Calculated properties

YCuS2 [Pnma] / r²SCAN with HSE06 band edges / p-type Fermi-level pinning energy relative to the valence band maximum 0.50 eV / depth of the n-type pinning level below E_C 1.24 eV
Ba2(BO3)Br [P-3m1, No. 164] / r²SCAN with HSE06 band edges (remark: only lower bounds) / p-type Fermi-level pinning energy relative to the valence band maximum 0.19 eV / depth of the n-type pinning level below E_C 0.14 eV